Computed values

Q: What does r²SCAN+rVV10 give for C10H7Br5O [P-1]?
A: The field gradient Vzz (O) is -20.4 ×10²¹ V/m², the field gradient's asymmetry (O) is 0.81, the quadrupole coupling size (O) is 12.6 MHz and the highest NQR line (O) is 3.45 MHz.

Task: estimate the r²SCAN result for MgZr2 [I4/mmm].
Answer: field gradient Vzz (Mg) -1.61 ×10²¹ V/m², field gradient's asymmetry (Mg) 0.00, quadrupole coupling size (Mg) 7.76 MHz, highest NQR line (Mg) 2.33 MHz, field gradient Vzz (Zr) -2.03 ×10²¹ V/m² and field gradient's asymmetry (Zr) 0.00

Q: What does r²SCAN give for Ga3GeNi4Y2 [P-4m2]?
A: The field gradient Vzz (Y) is 2.68 ×10²¹ V/m², the field gradient's asymmetry (Y) is 0.56, the field gradient Vzz (Ge) is -5.42 ×10²¹ V/m², the field gradient's asymmetry (Ge) is 0.00, the quadrupole coupling size (Ge) is 25.7 MHz and the highest NQR line (Ge) is 4.28 MHz.

Q: What does r²SCAN give for HfLa3 [I4/mmm]?
A: The field gradient Vzz (Hf) is -10.5 ×10²¹ V/m², the field gradient's asymmetry (Hf) is 0.00, the quadrupole coupling size (Hf) is 858 MHz and the highest NQR line (Hf) is 184 MHz.

Q: What does r²SCAN give for AgBe2F6Na [C2/c]?
A: The field gradient Vzz (Na) is 0.84 ×10²¹ V/m², the field gradient's asymmetry (Na) is 0.01, the quadrupole coupling size (Na) is 2.11 MHz, the highest NQR line (Na) is 1.05 MHz, the field gradient Vzz (Ag) is -5.94 ×10²¹ V/m² and the field gradient's asymmetry (Ag) is 0.82.

Task: estimate the r²SCAN result for BiGaIn4 [Immm].
Answer: field gradient Vzz (Ga) -4.94 ×10²¹ V/m², field gradient's asymmetry (Ga) 0.29, quadrupole coupling size (Ga) 20.4 MHz, highest NQR line (Ga) 10.4 MHz, field gradient Vzz (Bi) -13.4 ×10²¹ V/m² and field gradient's asymmetry (Bi) 0.46

Task: estimate the r²SCAN result for NiPdSc3 [P2_1/m].
Answer: field gradient Vzz (Ni) -7.48 ×10²¹ V/m², field gradient's asymmetry (Ni) 0.66, quadrupole coupling size (Ni) 29.3 MHz, highest NQR line (Ni) 15.7 MHz, field gradient Vzz (Pd) -8.81 ×10²¹ V/m² and field gradient's asymmetry (Pd) 0.21

Task: estimate the r²SCAN result for Na14S9Zn2 [P-3].
Answer: field gradient Vzz (Zn) -0.50 ×10²¹ V/m², field gradient's asymmetry (Zn) 0.00, quadrupole coupling size (Zn) 1.46 MHz and highest NQR line (Zn) 0.439 MHz